Calculated properties

Within r²SCAN, triclinic NaCaP3O9 in P-1, no. 2 is found to have a net magnetic moment μ of 0.00 μ_B/atom.

Within GGA-PBEsol, monoclinic LiAs5O12 in P21/m, no. 11 is found to have a net magnetic moment μ of 0.00 μ_B/atom.

hexagonal Na2CuP in P63/mmc, no. 194 was studied in HSE, where its net magnetic moment μ equals 0.00 μ_B/atom.

hexagonal Nd3AgSiSe7 in P63, no. 173 was studied in r²SCAN+rVV10 (remark: 4f moments left out), where its net magnetic moment μ equals 0.00 μ_B/atom.

Within r²SCAN, cubic KLi2SrH6 in Fm-3m, no. 225 is found to have a net magnetic moment μ of 0.00 μ_B/atom.

LiGa3Sb2Se2 in P-4m2 was studied in r²SCAN, where its net magnetic moment μ equals 0.00 μ_B/atom.

monoclinic RbBaInI4 in Cc, no. 9 was studied in r²SCAN+rVV10, where its net magnetic moment μ equals 0.00 μ_B/atom.

trigonal Ca3NH in P3m1, no. 156 was studied in r²SCAN+rVV10, where its net magnetic moment μ equals 0.00 μ_B/atom.

Within r²SCAN+D4, monoclinic Zn2GaSbN4 in Pc, no. 7 is found to have a net magnetic moment μ of 0.00 μ_B/atom.

hexagonal Sc2TiBe3 in P63/mmc, no. 194 was studied in r²SCAN, where its net magnetic moment μ equals 0.00 μ_B/atom.

orthorhombic cesium metaborate in Cmc21, no. 36 was studied in r²SCAN+rVV10, where its net magnetic moment μ equals 0.00 μ_B/atom.

Within r²SCAN, CuZn2ScS4 in R3m is found to have a net magnetic moment μ of 0.00 μ_B/atom.